DFT results

Crystal & Space group & Functional & Result \\
\hline
LaAg₃AuIn & R3m & MACE-MPA-0 (machine-learned potential) & unit-cell volume (hexagonal axes, 18 atoms) 387.6 Å³ \\
ordered Na₀.₅Li₀.₅Ta₀.₅Nb₀.₅O₃ & R3 & SevenNet-l3i5 (machine-learned potential) & unit cell volume (hexagonal axes) 355.8 Å³; number of atoms in the cell 30 \\